Computed values

DFT (r2SCAN) gives TiVMo4 (C2/m) an unscreened intraband plasma energy of 6.54 eV, a lowest of the three principal unscreened plasma energies of 5.49 eV, an energy of the lowest plasmon mode of 11.19 eV, a Q_LSP (−ε′/ε″) at 633 nm of 0.02, a solar absorptivity of the opaque material of 34 % and a VLT (10 nm film) of 14 %.
DFT (r2SCAN) predicts that TiZrHf2N (P4/mmm, #123) has an unscreened intraband plasma energy of 2.87 eV, an energy of the lowest plasmon mode of 9.93 eV, a Q_LSP (−ε′/ε″) at 633 nm of 0.08, a solar absorptivity of the opaque material of 45 %, a VLT (10 nm film) of 31 % and a hyperbolic window width of 0.00 eV.
r²SCAN+U predicts that SrLaFe2O6 (R32) has an unscreened intraband plasma energy of 2.50 eV, an energy of the lowest plasmon mode of 1.31 eV, an optical transparency window width ΔE above the plasmon of 0.00 eV, a solar absorptivity of the opaque material of 74 %, a VLT (10 nm film) of 79 % and a hyperbolic window width of 0.00 eV.
DFT (r2SCAN) gives BaAuZn2Sn (I4mm) an unscreened intraband plasma energy of 4.85 eV, a lowest of the three principal unscreened plasma energies of 4.75 eV, an energy of the lowest plasmon mode of 10.77 eV, a Q_LSP (−ε′/ε″) at 633 nm of 0.00, a solar absorptivity of the opaque material of 42 % and a VLT (10 nm film) of 22 %.
DFT (r2SCAN) gives Al2Ni6Gd3 (Im-3m, #229) an unscreened intraband plasma energy of 2.28 eV, an energy of the lowest plasmon mode of 14.01 eV, a Q_LSP (−ε′/ε″) at 633 nm of 0.31, a solar absorptivity of the opaque material of 40 %, a VLT (10 nm film) of 22 % and an average interband ε₂ between 800 and 2500 nm of 44.
DFT (r2SCAN) predicts that Zn3La2Ge6 (Cmcm, #63) has an unscreened intraband plasma energy of 2.48 eV, a lowest of the three principal unscreened plasma energies of 1.37 eV, an energy of the lowest plasmon mode of 14.63 eV, a solar absorptivity of the opaque material of 45 %, a VLT (10 nm film) of 14 % and a hyperbolic window width of 0.00 eV.
DFT (r2SCAN) predicts that GaCo3Mo2 (P63/mmc, #194) has an unscreened intraband plasma energy of 3.35 eV, a lowest of the three principal unscreened plasma energies of 3.03 eV, an energy of the lowest plasmon mode of 20.56 eV, a solar absorptivity of the opaque material of 38 %, a VLT (10 nm film) of 15 % and a hyperbolic window width of 0.00 eV.
r²SCAN+rVV10 gives C8H24Br3N4O4Pd (C2, #5) an unscreened intraband plasma energy of 1.97 eV, a lowest of the three principal unscreened plasma energies of 0.01 eV, an energy of the lowest plasmon mode of 1.97 eV, an onset of interband transitions of 6.10 eV, an optical transparency window width ΔE above the plasmon of 4.14 eV and a solar absorptivity of the opaque material of 77 %.
DFT (r2SCAN) gives Rh5MgY2Si2 (P4/mbm, #127) an unscreened intraband plasma energy of 3.43 eV, a lowest of the three principal unscreened plasma energies of 1.76 eV, an energy of the lowest plasmon mode of 13.43 eV, a Q_LSP (−ε′/ε″) at 633 nm of 0.23, a solar absorptivity of the opaque material of 43 % and a VLT (10 nm film) of 31 %.
DFT (r2SCAN) gives AlCu5Pt2 (Pbam, #55) an unscreened intraband plasma energy of 5.58 eV, a lowest of the three principal unscreened plasma energies of 5.30 eV, an energy of the lowest plasmon mode of 14.91 eV, a Q_LSP (−ε′/ε″) at 633 nm of 0.69, a solar absorptivity of the opaque material of 30 % and a VLT (10 nm film) of 28 %.
DFT (r2SCAN) predicts that RhBiTe (P21/c, #14) has an unscreened intraband plasma energy of 2.35 eV, a lowest of the three principal unscreened plasma energies of 2.04 eV, an energy of the lowest plasmon mode of 17.48 eV, a solar absorptivity of the opaque material of 48 %, a VLT (10 nm film) of 17 % and a hyperbolic window width of 0.00 eV.
r²SCAN+rVV10 predicts that BiFeLa3 (R3m, #160) has an unscreened intraband plasma energy of 4.35 eV, an energy of the lowest plasmon mode of 10.07 eV, a solar absorptivity of the opaque material of 48 %, a VLT (10 nm film) of 25 %, a hyperbolic window width of 0.00 eV and an average interband ε₂ between 800 and 2500 nm of 20.
r²SCAN+rVV10 gives IrRhSr2Si2 (P-4m2, #115) an unscreened intraband plasma energy of 3.49 eV, a lowest of the three principal unscreened plasma energies of 3.19 eV, an energy of the lowest plasmon mode of 12.34 eV, a Q_LSP (−ε′/ε″) at 633 nm of 0.19, a solar absorptivity of the opaque material of 52 % and a VLT (10 nm film) of 44 %.
DFT (r2SCAN) predicts that Ga7Ni2Y3 (Cmmm, #65) has an unscreened intraband plasma energy of 4.24 eV, a lowest of the three principal unscreened plasma energies of 2.55 eV, an energy of the lowest plasmon mode of 14.11 eV, a Q_LSP (−ε′/ε″) at 633 nm of 0.48, a solar absorptivity of the opaque material of 40 % and a VLT (10 nm film) of 31 %.
DFT (r2SCAN) gives Pd3In7 (Im-3m) an unscreened intraband plasma energy of 4.91 eV, an energy of the lowest plasmon mode of 11.89 eV, a Q_LSP (−ε′/ε″) at 633 nm of 0.39, a solar absorptivity of the opaque material of 32 %, a VLT (10 nm film) of 15 % and an average interband ε₂ between 800 and 2500 nm of 40.
DFT (r2SCAN) predicts that NbPd2Ag (P4/mmm) has an unscreened intraband plasma energy of 5.94 eV, a lowest of the three principal unscreened plasma energies of 5.39 eV, an energy of the lowest plasmon mode of 9.81 eV, a Q_LSP (−ε′/ε″) at 633 nm of 0.27, a solar absorptivity of the opaque material of 35 % and a VLT (10 nm film) of 27 %.
r²SCAN+U gives SnAmCrEuO6 (F-43m, #216) an unscreened intraband plasma energy of 0.81 eV, an energy of the lowest plasmon mode of 0.72 eV, an optical transparency window width ΔE above the plasmon of 2.68 eV, a solar absorptivity of the opaque material of 86 %, a VLT (10 nm film) of 93 % and an average interband ε₂ between 800 and 2500 nm of 0.67.
DFT (r2SCAN) predicts that CuPt3Ba2Si4 (P-4m2, #115) has an unscreened intraband plasma energy of 4.40 eV, a lowest of the three principal unscreened plasma energies of 3.19 eV, an energy of the lowest plasmon mode of 12.53 eV, a Q_LSP (−ε′/ε″) at 633 nm of 0.63, a solar absorptivity of the opaque material of 39 % and a VLT (10 nm film) of 37 %.
DFT (r2SCAN) predicts that MnMgB4 (P6/mmm, #191) has an unscreened intraband plasma energy of 3.81 eV, a lowest of the three principal unscreened plasma energies of 1.53 eV, an energy of the lowest plasmon mode of 21.93 eV, a solar absorptivity of the opaque material of 50 %, a VLT (10 nm film) of 36 % and a hyperbolic window width of 0.56 eV.
DFT (r2SCAN) predicts that Ta3NaN5 (Cmcm, #63) has an unscreened intraband plasma energy of 2.47 eV, a lowest of the three principal unscreened plasma energies of 2.40 eV, an energy of the lowest plasmon mode of 15.67 eV, a solar absorptivity of the opaque material of 70 %, a VLT (10 nm film) of 71 % and a hyperbolic window width of 0.00 eV.
DFT (r2SCAN) predicts that ZnAu3Ni (Cmcm, #63) has an unscreened intraband plasma energy of 6.58 eV, a lowest of the three principal unscreened plasma energies of 5.91 eV, a Q_LSP (−ε′/ε″) at 633 nm of 0.37, a solar absorptivity of the opaque material of 32 %, a VLT (10 nm film) of 24 % and a hyperbolic window width of 0.00 eV.
DFT (r2SCAN) gives RuMoV2 (Fm-3m, #225) an unscreened intraband plasma energy of 3.94 eV, an energy of the lowest plasmon mode of 11.12 eV, a solar absorptivity of the opaque material of 33 %, a VLT (10 nm film) of 10 % and an average interband ε₂ between 800 and 2500 nm of 85.
DFT (r2SCAN) gives Ga2Ca2SrSi2 (Immm, #71) an unscreened intraband plasma energy of 2.69 eV, a lowest of the three principal unscreened plasma energies of 1.21 eV, an energy of the lowest plasmon mode of 0.79 eV, an onset of interband transitions of 0.71 eV, an optical transparency window width ΔE above the plasmon of 0.00 eV and a solar absorptivity of the opaque material of 59 %.
DFT (r2SCAN) predicts that Zn5Ni2 (P4/mbm, #127) has an unscreened intraband plasma energy of 6.53 eV, a lowest of the three principal unscreened plasma energies of 5.52 eV, an energy of the lowest plasmon mode of 13.25 eV, a solar absorptivity of the opaque material of 38 %, a VLT (10 nm film) of 25 % and a hyperbolic window width of 0.00 eV.
DFT (r2SCAN) gives Cu4Y3As4O2 (I4/mmm, #139) an unscreened intraband plasma energy of 3.09 eV, a lowest of the three principal unscreened plasma energies of 0.73 eV, an energy of the lowest plasmon mode of 15.25 eV, a solar absorptivity of the opaque material of 55 %, a VLT (10 nm film) of 28 % and a hyperbolic window width of 0.24 eV.
DFT (r2SCAN) gives Y6InSe3S2 (C2/m) an unscreened intraband plasma energy of 3.38 eV, a lowest of the three principal unscreened plasma energies of 2.50 eV, an energy of the lowest plasmon mode of 12.24 eV, a Q_LSP (−ε′/ε″) at 633 nm of 0.29, a solar absorptivity of the opaque material of 49 % and a VLT (10 nm film) of 52 %.
DFT (r2SCAN) predicts that Rh4LaSe8 (R-3m, #166) has an unscreened intraband plasma energy of 1.35 eV, a lowest of the three principal unscreened plasma energies of 1.04 eV, an energy of the lowest plasmon mode of 18.57 eV, a solar absorptivity of the opaque material of 61 %, a VLT (10 nm film) of 27 % and a hyperbolic window width of 0.00 eV.
r²SCAN+rVV10 predicts that Ir2La6Se3S (C2/m, #12) has an unscreened intraband plasma energy of 2.05 eV, a lowest of the three principal unscreened plasma energies of 1.49 eV, an energy of the lowest plasmon mode of 11.62 eV, a solar absorptivity of the opaque material of 63 %, a VLT (10 nm film) of 63 % and a hyperbolic window width of 0.00 eV.
DFT (r2SCAN) predicts that Ga2PtIrSr (P4/nmm, #129) has an unscreened intraband plasma energy of 4.30 eV, a lowest of the three principal unscreened plasma energies of 3.43 eV, an energy of the lowest plasmon mode of 13.05 eV, a Q_LSP (−ε′/ε″) at 633 nm of 0.39, a solar absorptivity of the opaque material of 37 % and a VLT (10 nm film) of 30 %.
DFT (r2SCAN) predicts that In5Au2Sr4 (P2/m, #10) has an unscreened intraband plasma energy of 4.00 eV, a lowest of the three principal unscreened plasma energies of 3.17 eV, an energy of the lowest plasmon mode of 10.66 eV, a Q_LSP (−ε′/ε″) at 633 nm of 0.81, a solar absorptivity of the opaque material of 32 % and a VLT (10 nm film) of 39 %.
DFT (r2SCAN) gives Mg3RuPd2Sn3 (P-62m) an unscreened intraband plasma energy of 3.97 eV, a lowest of the three principal unscreened plasma energies of 3.12 eV, an energy of the lowest plasmon mode of 15.22 eV, a Q_LSP (−ε′/ε″) at 633 nm of 0.14, a solar absorptivity of the opaque material of 42 % and a VLT (10 nm film) of 30 %.
DFT (r2SCAN) gives GaZnCu2La (I-4m2, #119) an unscreened intraband plasma energy of 4.83 eV, a lowest of the three principal unscreened plasma energies of 3.98 eV, an energy of the lowest plasmon mode of 12.76 eV, a Q_LSP (−ε′/ε″) at 633 nm of 0.62, a solar absorptivity of the opaque material of 32 % and a VLT (10 nm film) of 33 %.